First-principles data

## HfBi (#63)
r2SCAN+rVV10 results
magnetization M: 0.00 μB/atom

## TiGe2 on InGaAs2(001)
r2SCAN with HSE06 band edges results
remark: this method failed a lab check: a barrier's change between two contacts on one III–V crystal; this method failed a lab check: a barrier's change between two nitrides or other such compounds on Si or Ge
p-type barrier height: 0.65 eV

## Na3La2NpS6 (#12)
r2SCAN+rVV10 results
avg. Bader charge (Na): 0.86 e
avg. Bader charge (La): 1.90 e
avg. Bader charge (Np): 1.88 e
avg. Bader charge (S): -1.38 e

## Ge3N4 (R3c)
HSE results
theoretical bandgap energy: 3.57 eV

## ScV2B6 (#191), (10-10) facet, thickness t = 4.5 Å
r²SCAN results
E_surf: 4.17 J m-2

## Na2Ni2NpSe4 (P-1)
r²SCAN results
atomization energy per atom: 3.96 eV atom⁻¹
density: 5.98 g cm⁻³
heat of formation with spin-orbit effects included: -1.068 eV atom⁻¹

## Sn2C13Si (#156)
r²SCAN results
density of states within about 0.4 eV of the Fermi energy: 0.131 states/eV per atom

## ZnAlON (#29)
r²SCAN results
static relative permittivity: 8.7

## V3GeC (#63)
r²SCAN results
ħω_p: 3.07 eV
r.m.s. Fermi speed: 2.82 ×10⁵ m/s
ρ_0 × λ: 16.0 ×10⁻¹⁶ Ω m²
ω_p,min: 2.24 eV
plasma frequency along the direction where it is highest: 4.10 eV
ρλ product along the best axis: 9.92 ×10⁻¹⁶ Ω m²

## ScTiCo4 (#216), lattice fixed to that of ScHfCo4
GGA-PBEsol results
remark: doubtful: two programs disagree under PBEsol
free-carrier plasma energy averaged over all directions: 2.779 eV
direction-averaged resistivity scaling figure of merit (ρ_0λ): 13.42 10⁻¹⁶ Ω m²

## Fr4FeSbCl12 (#123)
r2SCAN+U+rVV10 results
occupied Cl 3p band center relative to the valence band maximum: -1.94 eV

## YScMnNiIr (#139)
r²SCAN results
average volume per atom: 18.8 Å3/atom

## Ca2AuGe (P4/mmm)
r²SCAN results
perceptual lightness L*: 82
CIELAB a*: 4
color parameter b*: 13
chroma C*: 14

## Sc6Ir5Pd (Cmmm)
r²SCAN results
ħω_p: 3.83 eV
r.m.s. Fermi speed: 5.29 ×10⁵ m/s
ρ_0 × λ: 19.9 ×10⁻¹⁶ Ω m²
ω_p,min: 2.78 eV
plasma frequency along the direction where it is highest: 4.35 eV
ρλ product along the best axis: 15.7 ×10⁻¹⁶ Ω m²

## Pr2MoC2 (#136)
r²SCAN results
interband ε_2 at 0.5 eV: 34
interband ε_2 at 0.75 eV: 41
interband ε_2 at 1 eV: 41
interband ε_2 at 1.25 eV: 25
interband ε_2 at 1.5 eV: 23
interband ε_2 at 2 eV: 15

## Mg2NbRh3 (#164)
r²SCAN results
reflectance at 450 nm: 52 %
reflectance at 550 nm: 52 %
reflectance at 633 nm: 50 %
reflectance at 650 nm: 50 %

## Zr2MgIn (#139)
GGA-PBEsol results
formation energy per atom: -0.21 eV atom⁻¹

## Li3SrNb4O12 (#204), P_O defect, 1 of 24 replaced
HSE results
density of states within about 0.4 eV of the Fermi energy: 0.072 states/eV per atom

## HfZrO4 (HZO) (#2), V_O defect, 2i Wyckoff site with reduced coordinates (0.43, 0.17, 0.34)
r2SCAN with HSE06 band edges results
remark: further charges may be stable
ε(+2/+1) − E_v: 3.48 eV
E_c − ε(+2/+1): 1.90 eV
ε(+1/0) − E_v: 4.04 eV
E_c − ε(+1/0): 1.33 eV

## YWB4 (Pbam), Y vacancy, in the growth that favours it most
r2SCAN with HSE06 band edges results
remark: further charges may be stable
defect formation energy at mid-gap: 4.09 eV

## Rb2SrPb2Se4 (C2/m)
r²SCAN results
formation energy per atom: -1.26 eV atom⁻¹

## Fr2KScBr6 (#225)
r2SCAN+rVV10 results
hull distance: 4 meV atom⁻¹
density: 4.51 g cm⁻³
heat of formation with spin-orbit effects included: -2.028 eV atom⁻¹

## NaCaCrCl6 (#163)
r2SCAN+U+rVV10 results
formation energy per atom: -1.99 eV atom⁻¹

## Li2VWO6 (#1)
r2SCAN+U results
magnetization M: 0.00 μB/atom